Calculated properties

r²SCAN run on V3CN (Fddd) finished: unit cell volume (80 atoms) = 801.6 Å³
PBEsol run on RuZr3Hf3S (P1, no. 1) finished: cell volume (8 atoms) = 159.2 Å³
SevenNet-l3i5 (machine-learned potential) run on PbNaCsF6 (P312, no. 149) finished: conventional cell volume = 202.4 Å³, number of formula units Z = 1, volume per atom = 22.49 Å³
r²SCAN run on Gd2B4C (Immm, no. 71) finished: unit-cell volume = 167.3 Å³, number of formula units Z = 2, volume per atom = 11.95 Å³
SevenNet-0 (machine-learned potential) run on Al2Zr (P6/mmm, no. 191) finished: unit-cell volume (Z = 1) = 54.68 Å³, volume per atom = 18.23 Å³
r²SCAN run on FeRh6Ga5 (Cmmm) finished: unit-cell volume = 323.3 Å³, number of atoms in the cell = 24
LDA run on Fe3Ge (Fm-3m) finished: conventional cell volume (16 atoms) = 173.5 Å³
MACE-MPA-0+D3(BJ) (machine-learned potential) run on Hf2ScAlO7 (C2, no. 5) finished: unit cell volume (Z = 2) = 274.1 Å³